Calculated properties

According to DFT-r2SCAN, monoclinic NaCaYMoO<sub>6</sub> (P2<sub>1</sub>) has a unit cell volume of 253.6 Å³ and a number of atoms in the cell of 20.

At the r2SCAN+D3(BJ)-ATM level, cubic CuInSn (F-43m) shows a conventional cell volume (Z = 4) of 252.6 Å³.

At the r2SCAN+D3(BJ) level, monoclinic ScSbO<sub>4</sub> (P2<sub>1</sub>/c) shows a volume of the unit cell of 140.7 Å³ and a number of atoms in the cell of 12.

At the EAM (force field) level, Ti4CuAl3 (R3m) shows a conventional cell volume (hexagonal axes, 24 atoms) of 406.0 Å³.